First-principles data

At the PBEsol level, Rh4Zn3Sb (I4/mmm) shows a formation enthalpy of -0.5 eV/atom.
At the PBEsol level, the yttrium aluminum germanide Y3Al4Ge2 (P-62m) shows an electrical resistivity at 300 K of 85 micro-ohm cm.
According to HSE06, AgMnH2Cl8 (C2/m) has a computed band gap of 1.6 eV.
According to r2SCAN, intermetallic TaMnRuGa (F-43m) has a CIELAB lightness L* of 76, a color coordinate a* of -3, a CIELAB yellow-blue coordinate b* of 5 and a C* (CIELAB color) of 6.
According to r2SCAN, intermetallic Ta5Nb2W5 (C2/m) has a computed band gap of 0.0 eV.
According to r2SCAN, Pd3AuO6 (Cmmm) has a second-order elastic constant C11 of 231 GPa, a second-order elastic constant C12 of 160 GPa, a second-order elastic constant C13 of 116 GPa, a second-order elastic constant C22 of 334 GPa, a second-order elastic constant C23 of 158 GPa and a second-order elastic constant C33 of 284 GPa.
According to r2SCAN, the silver scandium tungsten oxide AgScW2O8 (P1) has an n-type DOS effective mass of 4.7 m₀, a CB effective density of states at 300 K of 2.5e+20 per cm³, an energy separation between the two lowest conduction bands of 0.30 eV, a hole eff. mass of 2.8 m₀, a valence-band density-of-states effective mass of 3.6 m₀ and an effective density of states in the valence band at 300 K of 1.7e+20 per cm³.
According to r2SCAN, intermetallic MgPt6Zn5 (Immm) has a ρ × λ (worst axis) of 14.5 ×10⁻¹⁶ Ω m².
At the r2SCAN+rVV10 level, K5AsS4F2 (Amm2) shows a cell volume per atom of 27 Å³ per atom.
According to r2SCAN, K2Cr2HAsO10 (P3221) has a V_zz at the Cr nucleus of 5.26 ×10²¹ V/m², a quadrupole asymmetry parameter for chromium of 0.32, an absolute value of the nuclear quadrupole coupling constant of chromium of 19.1 MHz, a highest zero-field quadrupole resonance frequency of the Cr nuclei of 9.71 MHz, a V_zz at the H nucleus of 0.60 ×10²¹ V/m² and a quadrupole asymmetry parameter for hydrogen of 0.34.
At the r2SCAN with HSE06 band edges level, Mn on In's site in In6MoO12 (R-3) (remark: further charges may be stable) shows a (+2/+1) CTL above the VBM of 1.28 eV and a (+2/+1) CTL below the CBM of 2.39 eV.
At the PBEsol level, Sn7Ge3Si2 (P3m1) shows a formation enthalpy of 0.1 eV/atom.